Computed values

formula	space group	functional	remark	result
TiNbO4	P21	r2SCAN	-	total spin moment 1.00 μB/formula unit
NbMo₂O₈F	Cc	HSE06+D3	-	total magnetic moment per formula unit 0.00 μB
anticotunnite Cs₂S	-	r2SCAN+rVV10	-	magnetic moment 0.00 μB per formula unit
CsTlTe2	I4/mcm	PBE	-	magnetic moment 0.00 μB/formula unit
SrThN₄	C2/m	r2SCAN	-	total spin moment 0.00 μB per formula unit
orthorhombic perovskite CsCaI₃	-	r2SCAN+rVV10	-	magnetic moment 0.00 μB/formula unit
SrZnAl	C2/m	r2SCAN	-	net magnetic moment 0.00 μB/formula unit
Bi₄TeS₅	C2/m	r2SCAN+rVV10	-	total spin moment per formula unit 0.00 μB
NaCo2B2	I4/mmm	r2SCAN	-	magnetic moment per formula unit 0.00 μB
Sc₆VO₁₂	R-3	r2SCAN	-	total magnetic moment per formula unit 0.99 Bohr magnetons
CoCuO4	Cmmm	r2SCAN-L	another spin order may be lower	total magnetic moment per formula unit 2.88 μB
CsRb₂Ta₃O₆(BO₃)₂	Amm2	r2SCAN	-	total magnetic moment 0.00 μB per formula unit
CuMg4V2O10	P1	HSE06	-	magnetic moment 1.00 μB/formula unit
SrRh₂P₂	I4/mmm	r2SCAN	-	total magnetic moment per formula unit 0.00 μB
RbLuBr4	Cmc21	PBE	-	total spin moment 0.00 μB per formula unit
Mn₂CrWO₆	P1	r2SCAN+U	-	net moment per formula unit 0.00 μB
TaBe₁₂	I4/mmm	r2SCAN	-	total magnetic moment per formula unit 0.00 μB
Li₄₇TcO₂₄	Pm	r2SCAN	-	total magnetic moment 0.00 μB/formula unit
C15 YFe2	Fd-3m	r2SCAN	-	magnetic moment 3.7 μB/formula unit
RbScMnCl₆	P312	TASK	another spin order may be lower	net moment per formula unit 5.00 μB
Ca2Mn3As2O2	I-4m2	r2SCAN	another spin order may be lower	magnetic moment 4.48 μB per formula unit
IrCo2Ag	P4/mmm	PBEsol	another spin order may be lower	net magnetic moment 4.54 μB per formula unit
CdBeS₂	I-42d	HSEsol	-	magnetic moment 0.00 μB per formula unit
Pr₂AlNiO₆	R-3	PBEsol	another spin order may be lower	total magnetization 5.0 μB per formula unit
Li₅IrZn₂	R-3m	r2SCAN	-	total spin moment per formula unit 0.00 μB
LiSr₂InB₄O₁₀	P2₁/c	r2SCAN	-	net moment per formula unit 0.00 μB
NaCrSe₂	P-3m1	LDA	another spin order may be lower	total magnetic moment per formula unit 3.0 μB
Ba₃Dy₄O₉	R3	r2SCAN	4f moments left out	magnetic moment per formula unit 0.00 μB
Ta₄Cr₂B	Fd-3m	PBE	-	magnetic moment 0.01 μB per formula unit
Li₂MnTeO₆	P-31c	PBE	-	net magnetic moment 0.00 μB/formula unit
BaFe₂O₃	Imm2	r2SCAN+U	-	magnetic moment per formula unit 0.00 μB
ZnHfO₃	Pc	r2SCAN	-	magnetic moment 0.00 μB/formula unit